Q: What does PBEsol+DMFT at 600 K with a fixed double counting give for Ti5S4 [I4/m]?
A: The magnetic-ion PDOS normalized to the total DOS at the poorer DMFT gap edge (0 when the gap is absent or determined by a wide band) is 0.00 % and the electronic heat capacity coefficient by DMFT is 20.97 mJ/(mol K²).

Q: What does r²SCAN+DMFT at 600 K with a fixed double counting give for hexagonal ScFeSi [P-62m] (double counting: fixed, bands: r2scan, kelvin: 600)?
A: The magnetic-ion PDOS normalized to the total DOS at the poorer DMFT gap edge (0 when the gap is absent or determined by a wide band) is 0.00 % and the electronic heat capacity coefficient by DMFT is 20.4 mJ/(mol K²).

Q: What does PBEsol+DMFT at 600 K with a fixed double counting give for Hf3Ni4As4 [Pm]?
A: The magnetic-ion PDOS normalized to the total DOS at the poorer DMFT gap edge (0 when the gap is absent or determined by a wide band) is 0.00 % and the electronic heat capacity coefficient by DMFT is 3.8 mJ/(mol K²).

Task: estimate the r²SCAN+DMFT at 600 K with a fixed double counting result for tetragonal Mn2Al [I4/mmm].
Answer: magnetic-ion PDOS normalized to the total DOS at the poorer DMFT gap edge (0 when the gap is absent or determined by a wide band) 0.00 % and electronic heat capacity coefficient by DMFT 22.62 mJ/(mol K²)

Task: estimate the PBEsol+DMFT at 600 K with a fixed double counting result for trigonal Zr2TiC3 [P-3m1].
Answer: magnetic-ion PDOS normalized to the total DOS at the poorer DMFT gap edge (0 when the gap is absent or determined by a wide band) 0.00 % and electronic heat capacity coefficient by DMFT 2.4 mJ/(mol K²)

Q: What does r²SCAN+DMFT at 600 K with a fixed double counting give for monoclinic Fe3Sn6Ge [C2/m] (double counting: fixed, bands: r2scan, kelvin: 600)?
A: The magnetic-ion PDOS normalized to the total DOS at the poorer DMFT gap edge (0 when the gap is absent or determined by a wide band) is 0.00 % and the electronic heat capacity coefficient by DMFT is 49 mJ/(mol K²).

Task: estimate the r²SCAN+DMFT at 600 K with a fixed double counting result for cubic CoNi3Be4 [Im-3m] (double counting: fixed, bands: r2scan, kelvin: 600).
Answer: magnetic-ion PDOS normalized to the total DOS at the poorer DMFT gap edge (0 when the gap is absent or determined by a wide band) 0.00 % and electronic heat capacity coefficient by DMFT 3.2 mJ/(mol K²)

Q: What does r²SCAN+DMFT at 600 K with a fixed double counting give for orthorhombic Ti4MnInGaAl [Pmmm] (double counting: fixed, bands: r2scan, kelvin: 600)?
A: The magnetic-ion PDOS normalized to the total DOS at the poorer DMFT gap edge (0 when the gap is absent or determined by a wide band) is 0.00 % and the electronic heat capacity coefficient by DMFT is 43.2 mJ/(mol K²).

Task: estimate the PBEsol+DMFT at 600 K with a fixed double counting result for cubic V6SnSb [Pm-3].
Answer: magnetic-ion PDOS normalized to the total DOS at the poorer DMFT gap edge (0 when the gap is absent or determined by a wide band) 0.00 % and electronic heat capacity coefficient by DMFT 24 mJ/(mol K²)

Q: What does r²SCAN+DMFT at 600 K with a fixed double counting give for orthorhombic Ti3Mo2Si3 [Amm2]?
A: The magnetic-ion PDOS normalized to the total DOS at the poorer DMFT gap edge (0 when the gap is absent or determined by a wide band) is 0.00 % and the electronic heat capacity coefficient by DMFT is 18.4 mJ/(mol K²).

Task: estimate the PBEsol+DMFT at 600 K with a fixed double counting result for orthorhombic CaRh [Cmcm].
Answer: magnetic-ion PDOS normalized to the total DOS at the poorer DMFT gap edge (0 when the gap is absent or determined by a wide band) 0.00 % and electronic heat capacity coefficient by DMFT 4.18 mJ/(mol K²)

Q: What does PBEsol+DMFT at 600 K with a fixed double counting give for Hf2ZrNi9 [P-3m1] (double counting: fixed, bands: pbesol, kelvin: 600)?
A: The magnetic-ion PDOS normalized to the total DOS at the poorer DMFT gap edge (0 when the gap is absent or determined by a wide band) is 0.00 % and the electronic heat capacity coefficient by DMFT is 13 mJ/(mol K²).

Task: estimate the r²SCAN+DMFT at 600 K with a fixed double counting result for orthorhombic Y3Co3Ru [Cmcm].
Answer: magnetic-ion PDOS normalized to the total DOS at the poorer DMFT gap edge (0 when the gap is absent or determined by a wide band) 0.00 % and electronic heat capacity coefficient by DMFT 24.71 mJ/(mol K²)

Task: estimate the PBEsol+DMFT at 600 K with a fixed double counting result for HfV2C [P4/nmm] (double counting: fixed, bands: pbesol, kelvin: 600).
Answer: magnetic-ion PDOS normalized to the total DOS at the poorer DMFT gap edge (0 when the gap is absent or determined by a wide band) 0.00 % and electronic heat capacity coefficient by DMFT 12 mJ/(mol K²)

Task: estimate the PBEsol+DMFT at 600 K with a fixed double counting result for orthorhombic W2C [Pbcn].
Answer: magnetic-ion PDOS normalized to the total DOS at the poorer DMFT gap edge (0 when the gap is absent or determined by a wide band) 0.00 % and electronic heat capacity coefficient by DMFT 3.69 mJ/(mol K²)

Q: What does PBEsol+DMFT at 600 K with a fixed double counting give for monoclinic Ti5NbC6 [C2/m]?
A: The magnetic-ion PDOS normalized to the total DOS at the poorer DMFT gap edge (0 when the gap is absent or determined by a wide band) is 0.00 % and the electronic heat capacity coefficient by DMFT is 6.26 mJ/(mol K²).